Computed values

In₅N₃As₂ [R3m] by DFT-PBEsol -> crystallographic density Dx 6.391 g/cm3, mean nearest-neighbour (NN) spacing 2.282 Å, cell length a 3.780 Å, lattice constant c 48.24 Å, mean radius of the first coordination shell around the indium site 2.313 Å
ScNbGa [P4/nmm] by DFT (r2SCAN) (remark: elastically unstable) -> crystallographic density Dx 5.93 g/cm3
melt-quenched amorphous As–Sb–Te (31 at.% As, 14 at.% Sb and 55 at.% Te) by a learned potential -> dens. 5.644 g/cm3, atomic density 30.771 atoms/nm³, average number of nearest neighbors per atom 2.775
Ge₃AsP₂ [C2/m] by r2SCAN+rVV10 -> crystallographic density Dx 4.43 g/cm3, decomposition energy ΔEd (compound minus competing phases) 0 meV per atom, E_coh per atom 3.76 eV/atom
K₄Na₂Hg₃PbSn₂ [Cmcm] by r2SCAN+rVV10 -> crystallographic density Dx 5.28 g/cm3, decomposition energy ΔEd (compound minus competing phases) 42 meV per atom, E_coh per atom 1.78 eV/atom, N(EF) 0.04 per eV per atom
AgTiVO₅ [P1̄] by DFT (r2SCAN) -> crystallographic density Dx 4.88 g/cm3, decomposition energy ΔEd (compound minus competing phases) 24 meV per atom, E_coh per atom 5.69 eV/atom
melt-quenched amorphous HfZrNbOx (Hf:Zr:Nb = 71:15:14) by r2SCAN+rVV10 (remark: a learned potential made the glass) -> dens. 8.236 g/cm3, Young's modulus 144.042 GPa, mean cationic coordination number ⟨CN⟩ 6.430, average bond length 2.100 Å, formation energy -3.593 eV/atom
MgPb₂SSe₂ [Cmc2₁] by DFT (r2SCAN) -> crystallographic density Dx 6.276 g/cm3, mean nearest-neighbour (NN) spacing 2.627 Å, cell length a 17.23 Å, cell length b 6.224 Å, lattice constant c 6.205 Å, Pb-site bond length averaged over the 4 nearest neighbours 2.987 Å
TiTaNbW [Cmm2] by DFT (r2SCAN) -> crystallographic density Dx 12.2 g/cm3
HfZrGeSe₆ [P3m1] by DFT-PBEsol -> crystallographic density Dx 7.049 g/cm3, mean nearest-neighbour (NN) spacing 2.689 Å, cell length a 4.927 Å, lattice constant c 9.147 Å, Ge-site bond length averaged over the 6 nearest neighbours 2.837 Å
BaZr₃O₄N₂ [Cm] by DFT (r2SCAN) -> crystallographic density Dx 4.75 g/cm3, E_coh per atom 6.83 eV/atom
PdF₃ [P321] by DFT (r2SCAN) -> crystallographic density Dx 4.77 g/cm3